Calculated properties

crystal  space group  theory  result
BaIr2P2  I4/mmm  r²SCAN  rms thermal displacement of Ba atoms parallel to c at 298 K 0.101 Å; rms displacement of Ba perpendicular to c at 298 K 0.101 Å; rms thermal displacement of Ir atoms parallel to c at 298 K 0.095 Å; rms displacement of Ir perpendicular to c at 298 K 0.058 Å; rms thermal displacement of P atoms parallel to c at 298 K 0.084 Å; rms displacement of P perpendicular to c at 298 K 0.074 Å
LiAuBr2  R-3m  r2SCAN+rVV10  energy above the convex hull 85 meV per atom; energy of cohesion 2.95 eV per atom; ρ 6.01 g cm⁻³; ΔH_f (incl. SOC) -0.833 eV per atom